First-principles data

According to PET-OMat-S (machine-learned potential), hexagonal Hf1 N6 Ta2 V3 (No. 187) has an elastic tensor component C44 of 91.67 GPa, a polycrystalline Poisson's ratio ν (Hill average) of 0.303, a longitudinal sound velocity vl (polycrystalline) of 6.656 km/s, an isotropic aggregate VS of 3.537 km/s and a Debye temperature ΘD from the average sound velocity of 548.2 K.
According to PBEsol, Sc2Se (P4/nmm) (on the lattice of Sc2S) has a lowest ω_opt(Γ) (< 0 if imaginary) of 92.09 cm⁻¹.
At the r2SCAN level, tetragonal Ca1 Ir2 Si2 (No. 129) (remark: metallic, and in good metals electrons carry most of the heat) shows a B/G of 2.97, a longitudinal sound velocity of 5.01 km/s, a shear wave velocity of 2.41 km/s, a mean acoustic wave velocity of 2.71 km/s, a Debye temperature TD of 316 K and a κph,min of 0.84 W/(m K).
According to r2SCAN, orthorhombic Al1 Cu2 Ni1 (No. 59) has an Im ε_inter at ħω = 0.5 eV of 31, an Im ε_inter at ħω = 0.75 eV of 17, an Im ε_inter at ħω = 1 eV of 18, an Im ε_inter at ħω = 1.25 eV of 25, an Im ε_inter at ħω = 1.5 eV of 21 and an Im ε_inter at ħω = 2 eV of 13.
At the PBEsol level, monoclinic C2 Hf2 Nb1 Ti1 (No. 6) shows a formation energy per atom of -0.65 eV/atom.
According to HLE16, orthorhombic Fe2 Li2 Nb1 Sn2 Ta1 (No. 31) ((2+2) SL) (remark: doubtful) has a conduction-band effective mass of 0.41 m_0.
At the r2SCAN+rVV10 level, 2H-NbS2 shows a sliding barrier ΔE_slide of 1.96 meV/Å^2 and an interlayer slip barrier (harder-to-shear interface if there are two) of 1.96 meV/Å^2.
At the r2SCAN+rVV10 level, monoclinic Ca3 In1 P1 (No. 12) shows an Im ε_inter at ħω = 3 eV of 8.7 and an Im ε_inter at ħω = 5 eV of 4.7.
According to r2SCAN with HSE06 band edges, a silver vacancy in tetragonal Ag1 Ga1 O4 Zn2 (No. 121) (atomic chemical potentials pinned by the products of host decomposition) (remark: further charges may be stable) has an energy of formation for net charge 0 with the electron chemical potential at the VBM of 1.09 eV and an energy of formation for net charge -1 with the electron chemical potential at the VBM of 1.93 eV.
According to HSE06, trigonal Sb4 Si1 Te7 (No. 164) has a calculated electronic band gap of 0.49 eV.
At the r2SCAN level, cubic F2 Mg1 (No. 205) shows an electron Fröhlich coupling constant of 4.24, an e⁻ polaron binding energy of 264 meV, an effective mass of the electron polaron of 1.4 m_0, a hole Fröhlich coupling constant of 13.6 and a mean LO phonon frequency ωLO of 58 meV.
At the r2SCAN level, the (011) surface of triclinic La8 Mo1 O32 Pd1 Ta6 (No. 1) shows a surface energy γ of 1.17 J/m^2.
According to r2SCAN+rVV10, Y2SnS4 (Fd-3m) has a B/G of 8.82, a longitudinal sound velocity of 4.26 km/s, a shear wave velocity of 1.34 km/s, a mean acoustic wave velocity of 1.52 km/s, a Debye temperature TD of 151 K and a κph,min of 0.43 W/(m K).
According to HSE06, chalcopyrite CuBSe2 has a calculated electronic band gap of 2.38 eV.
At the r2SCAN level, kappa-Ga2O3 (No. 33) (300 K) shows a median heat-carrier MFP of 26 nm, a thermal-conductivity-weighted median phonon group velocity of 3.2 km/s and a median phonon scattering time for heat-carrying modes of 7.0 ps.
According to r2SCAN, rhombohedral Am3 Ce1 O8 (No. 166) has a total magnetic moment per atom of 1.25 μB per atom.
According to r2SCAN, Ag2Au6Sb (C2/m) has a L* (CIELAB colour) of 86, an a* coordinate in CIELAB color space of 2, a CIELAB yellow-blue coordinate b* of 7 and a chroma C* of 7.
At the r2SCAN level, Rh3CuAl2 (P4/mmm) shows a shear elastic modulus of 103 GPa, a Young's modulus of 267 GPa, a ν of 0.29, a calculated density of 9.05 g/cc, a bulk modulus under hydrostatic loading of 212 GPa and an A^U of 0.27.
According to r2SCAN+rVV10 with HSE06 band edges, the cubic Ge (100)/tetragonal ZnSiAs2 (100) heterojunction, coincidence cell 3 (remark: this method missed its lab check) has a ΔEv (film relative to the substrate) of 0.92 eV and a ΔEc (film relative to the substrate) of -0.10 eV.
At the TASK level, GeSiC2 (P-4m2) (+3% biaxial strain in the (001) plane, other dimensions held) shows a calculated electronic band gap of 2.32 eV.
According to r2SCAN, tetragonal ordered CaIn0.5Ga3.5 (No. 115) has a L* (CIELAB colour) of 82, an a* coordinate in CIELAB color space of 2, a CIELAB yellow-blue coordinate b* of -4 and a chroma C* of 4.
At the HSE06 level, a lanthanum atom occupying a calcium lattice site in hexagonal Ca1 O1 S1 Zn1 (No. 186) shows a transition level ε(+1/0) measured from the VBM of 4.00 eV and a donor ionization energy (+1/0) of 0.04 eV.
According to r2SCAN+rVV10, orthorhombic As3 Ba3 O1 Ta1 (No. 62) has an electric field gradient (EFG) Vzz at tantalum nuclei of 10.1 ×10²¹ V/m², a quadrupole asymmetry parameter for tantalum of 0.62, a magnitude of the Ta quadrupole coupling constant of 777 MHz, a highest nuclear quadrupole resonance frequency of tantalum of 160 MHz, an electric field gradient (EFG) Vzz at oxygen nuclei of 0.37 ×10²¹ V/m² and a quadrupole asymmetry parameter for oxygen of 0.30.
At the r2SCAN level, tetragonal ordered Ba0.5Ca1.5Zn (No. 99) shows an electric field gradient (EFG) Vzz at barium nuclei of -8.70 ×10²¹ V/m², a quadrupole asymmetry parameter for barium of 0.00, a magnitude of the Ba quadrupole coupling constant of 49.6 MHz and a highest nuclear quadrupole resonance frequency of barium of 24.8 MHz.